Calculated properties

compound; method; result
Al on 1-plane ZnS on Si(110); PBE; "electron barrier height 0.932 eV; work per unit area to separate the interface into two free surfaces 1.27 J m⁻²; index of interface behaviour S 0.16"
lanthanum contact on hydrogen-passivated GaP(110); r2SCAN; electron barrier height 1.30 eV